Q: What does DFT-r2SCAN give for AgCa<sub>3</sub>Cs<sub>4</sub>F<sub>12</sub> (Im-3m)?
A: The total spin moment is 0.00 μB/formula unit.

Task: estimate the r²SCAN+rVV10 result for Laves phase CsBi2 (Fd-3m).
Answer: total spin moment 0.00 μB/formula unit

Task: estimate the DFT-PBEsol result for MgRhCo2C (P4/mmm) (remark: other calculations of this phase find no net moment).
Answer: total spin moment 1.00 μB/formula unit

Task: estimate the DFT-r2SCAN result for CrCu<sub>3</sub>Pt<sub>4</sub> (I4/mmm).
Answer: total spin moment 3.15 μB/formula unit

Q: What does DFT-r2SCAN give for Hg2Mo2O7 (P-1)?
A: The total spin moment is 0.00 μB/formula unit.

Task: estimate the optPBE-vdW result for Al<sub>2</sub>Co<sub>2</sub>IrMn<sub>2</sub>Pd (Pmmm) (remark: another spin order may be lower).
Answer: total spin moment 8.95 μB/formula unit

Q: What does DFT-r2SCAN give for HfMn<sub>2</sub>Sb<sub>2</sub>Ta<sub>3</sub> (Pm) (remark: another spin order may be lower)?
A: The total spin moment is 3.96 μB/formula unit.

Task: estimate the r²SCAN+U result for Na3Cu2AuO6 (C2/m).
Answer: total spin moment 0.00 μB/formula unit